We ran DFT (r2SCAN) on monoclinic beryllium silicon nitride in No. 8 and found that its conventional cell volume (Z = 6) is 200.9 Å³ and its volume per atom is 8.370 Å³.
When cubic potassium borohydride in No. 225 is calculated with DFT (r2SCAN), the conventional cell volume is 620.6 Å³ and the number of formula units Z is 8.
We ran DFT (r2SCAN) on orthorhombic tin dioxide in No. 61 and found that its unit cell volume is 303.6 Å³ and its number of atoms in the cell is 24.
We ran MACE-MPA-0 (machine-learned potential) on tetragonal ScCu2 in No. 139 and found that its unit cell volume is 91.22 Å³ and its number of atoms in the cell is 6.
We ran r2SCAN+rVV10 on Sr6O5 in P-1 and found that its unit cell volume is 1060 Å³ and its number of atoms in the cell is 55.
When 4H-zinc sulfide is calculated with DFT-PBEsol, the volume of the unit cell is 153.6 Å³ and the number of formula units Z is 4.
When hexagonal manganese diboride in No. 191 is calculated with DFT-PBEsol, the unit cell volume is 22.23 Å³ and the number of formula units Z is 1.
We ran r2SCAN+rVV10 on trigonal La2CeP3 in No. 164 and found that its unit cell volume (6 atoms) is 161.5 Å³ and its volume per atom is 26.92 Å³.